r2SCAN+U predicts that PbFe4TeO9 in Pmc21 has a total magnetic moment of 0.00 μB per formula unit.

PBEsol gives Co2Si in Fm-3m (remark: doubtful) a magnetic moment per formula unit of 0.35 μB.

r2SCAN+U+rVV10 gives V2O3F3 in Pm a total spin moment of 0.00 μB/formula unit.

r²SCAN gives Gd3Pt2In3 in P-62m a total magnetic moment per formula unit of 0.00 μB.

r²SCAN predicts that La5O5(O2)3 in Cm (remark: the magnetic order is undecided) has a total spin moment of 1.00 μB per formula unit.

r2SCAN+U predicts that Na2MgMoO4 in P2/m has a magnetic moment of 0.00 μB per formula unit.

r2SCAN+rVV10 predicts that TaRhP in Pnma has a total spin moment per formula unit of 0.00 μB.

r²SCAN predicts that Ti5NbC3 in C2/m (remark: the magnetic order is undecided) has a total spin moment per formula unit of 0.41 μB.

r2SCAN+rVV10 predicts that rutile RuO2 has a magnetic moment per formula unit of 0.00 μB.

r²SCAN gives cristobalite-type PON in I212121 a total spin moment of 0.00 μB per formula unit.

r²SCAN predicts that TiWN2 in P4/mmm has a net moment per formula unit of 0.00 μB.

r²SCAN gives FeNiIr2 in I-4m2 a net magnetic moment of 4.0 μB/formula unit.

r2SCANh gives Cu4TiTe4 in P-43m a total magnetic moment of 0.00 μB per formula unit.

PBE gives CeCu3Al6 in Amm2 a magnetic moment of 0.78 μB per formula unit.

LDA predicts that ZnNi2O4 in I41/a has a magnetic moment of 1.98 μB per formula unit.

PBE predicts that NbMnB2 in Amm2 (remark: another spin order may be lower) has a total magnetic moment of 1.84 μB/formula unit.